We ran r2SCAN on the (110) surface of C15 CaNi2 (Fd-3m, #227) (terminated by a half layer of Ni over CaNi) and found that its surface energy σ is 1.36 J/m².

We ran r2SCAN on the (20-21) surface of DyAuIn (P-62m, #189) and found that its surface energy σ is 1.20 J/m².

We ran r2SCAN on the (111) surface of V3BO6 (Pnma, #62) and found that its surface energy σ is 1.62 J/m².

When the (10-17) surface of SrCaSe2 (R-3m, #166) (terminated by a half layer of Ca over Se) is calculated with r²SCAN+rVV10, the surface energy σ is 0.80 J/m².

We ran WC on the (10-10) surface of ZrCrGe (P-62m, #189) (t_film = 17.5 Å) (remark: doubtful: it includes the strain energy of another functional's geometry) and found that its surface energy σ is 2.52 J/m².

When the (102) surface of TiMo7 (P4/mmm) is calculated with r2SCAN, the surface energy σ is 3.13 J/m².

When the (010) surface of TlPbZrTaO6 (Pmn21, #31) is calculated with r2SCAN, the surface energy σ is 0.97 J/m².

We ran r²SCAN+rVV10 on the (110) surface of Ca5Sb2As2 (Cmce, #64) (terminated by a half layer of Ca over Ca and Sb) and found that its surface energy σ is 0.88 J/m².